Simulation summary

When SnFeMn in Cmcm, No. 63 is calculated with r²SCAN, the shear elastic modulus is 54.8 GPa, the Young's modulus E is 139 GPa, the Poisson's ratio ν is 0.27, the density is 7.95 g/cm³, the bulk modulus is 97.9 GPa and the AU is 0.49.
We ran r²SCAN on RhGa2Al in Cmcm and found that its shear elastic modulus is 49.8 GPa, its Young's modulus E is 131 GPa, its Poisson's ratio ν is 0.32, its density is 7.40 g/cm³, its bulk modulus is 106 GPa and its AU is 2.4.
We ran r²SCAN on Pt2YB2C in I4/mmm, No. 139 and found that its shear elastic modulus is 89.3 GPa, its Young's modulus E is 236 GPa, its Poisson's ratio ν is 0.32, its density is 11 g/cm³, its bulk modulus is 216 GPa and its AU is 0.82.
When Hf3Rh2In3 in P-62m is calculated with r²SCAN, the shear elastic modulus is 63 GPa and the Young's modulus E is 162 GPa.
When AlZn2Ca6 in Immm, No. 71 is calculated with r²SCAN, the shear elastic modulus is 15.4 GPa, the Young's modulus E is 38.9 GPa, the Poisson's ratio ν is 0.27, the density is 2.38 g/cm³, the bulk modulus is 28.0 GPa and the AU is 0.17.
We ran r²SCAN+rVV10 on ScLaTe3 in Pnma, No. 62 and found that its shear elastic modulus is 25.4 GPa, its Young's modulus E is 65.3 GPa, its Poisson's ratio ν is 0.28, its density is 5.97 g/cm³, its bulk modulus is 49.3 GPa and its AU is 0.48.
We ran r²SCAN on ordered Zr0.5Ti0.5 in P-6m2, No. 187 and found that its shear elastic modulus is 47 GPa and its Young's modulus E is 121 GPa.
We ran r²SCAN on CdPtCa in Pnma, No. 62 and found that its shear elastic modulus is 26.4 GPa, its Young's modulus E is 71.2 GPa, its Poisson's ratio ν is 0.35, its density is 8.72 g/cm³, its bulk modulus is 76.5 GPa and its AU is 0.49.